We ran PBE+D3 on BaMgP2Se6 [P312] and found that its magnetic moment per formula unit is 0.00 μB.

When lead monoxide [R3] is calculated with r2SCAN+rVV10, the net magnetic moment is 0.00 μB/formula unit.

When LiCoGeO4 [P4122] is calculated with r2SCAN+U, the magnetic moment per formula unit is 0.00 μB.

When Ta3W2Al [P4/mmm] is calculated with r2SCAN, the net magnetic moment is 0.00 μB/formula unit.

We ran HSE06+D3 on Cd4TeSe3 [Pmm2] and found that its total magnetic moment per formula unit is 0.00 μB.

We ran PBE on Co5Ge2Si3 [P4/mmm] (remark: another spin order may be lower) and found that its magnetic moment per formula unit is 2.75 μB.

When HgGa2O4 [Fd-3m] is calculated with r2SCAN+rVV10, the magnetic moment per formula unit is 0.00 μB.

When Ce2InBr8 [C2/m] is calculated with r2SCAN+U, the net moment per formula unit is 0.00 μB.

When NaSrTlSn [F-43m] is calculated with r2SCAN, the total magnetic moment is 0.00 μB per formula unit.

When CsScSnS4 [C2/m] is calculated with HSEsol, the magnetic moment is 0.00 μB/formula unit.

When Ta2NbRu3 [Pmma] is calculated with r2SCAN, the magnetic moment is 0.00 μB per formula unit.

When L12 FeNi3 [Pm-3m] is calculated with PBEsol, the total spin moment is 4.74 μB per formula unit.

When LiYMo3O8 [P3m1] is calculated with r2SCAN+U, the total magnetic moment per formula unit is 0.00 μB.

We ran r2SCAN on Li3C [C2/m] and found that its magnetic moment is 0.00 μB/formula unit.

When Ag2Br [Cmcm] is calculated with rev-vdW-DF2, the magnetic moment is 0.00 μB per formula unit.

We ran r2SCAN+rVV10 on Na2PbPuTe4 [P2/m] and found that its total spin moment per formula unit is 0.00 μB.

We ran HSE06+D3 on LaBiO2I2 [P4mm] and found that its magnetic moment per formula unit is 0.00 μB.

We ran PBEsol on TaCoAl2 [P4/mmm] (remark: doubtful) and found that its magnetic moment is 0.29 μB/formula unit.

When LaOsH8 [I-4m2] is calculated with PBEsol, the net magnetic moment is 0.00 μB/formula unit.

We ran PBE on FeBr3 [R-3] (remark: other calculations of this phase find no net moment) and found that its total magnetic moment per formula unit is 5.0 μB.

We ran r2SCAN on LaTa2O6 [C2/m] and found that its total magnetic moment is 0.00 μB per formula unit.

When VFe3N [Pm-3m] is calculated with PBEsol (remark: doubtful; another spin order may be lower), the net moment is 1.45 μB/formula unit.

We ran r2SCAN on DyIrGe2 [Immm] (remark: 4f moments left out) and found that its net magnetic moment is 0.00 μB per formula unit.

When Ba3IrBi [Cmcm] is calculated with r2SCAN+rVV10, the magnetic moment is 0.00 μB per formula unit.

We ran r2SCAN+U on NiMnPtO5 [P-1] and found that its net magnetic moment is 0.00 μB/formula unit.

We ran WC on Fe5Pt2Ni3 [P4/mmm] (remark: another spin order may be lower) and found that its net moment per formula unit is 15.96 μB.

When Tl2SnSe2 [P-3m1] is calculated with r2SCAN+rVV10, the total spin moment is 0.00 μB/formula unit.

We ran r2SCAN on cubic rubidium copper trifluoride and found that its total spin moment is 1.0 μB/formula unit.

We ran r2SCAN on cristobalite-type BAsO4 [I-4] and found that its net moment per formula unit is 0.00 μB.

We ran r2SCAN+rVV10 on LiPbF3 [P4mm] and found that its total spin moment is 0.00 μB/formula unit.

We ran AM05 on Ni5Au [Cmmm] and found that its net magnetic moment is 2.73 μB/formula unit.

When LaIBr2 [P21/m] is calculated with r2SCAN+rVV10, the total magnetic moment is 0.00 μB/formula unit.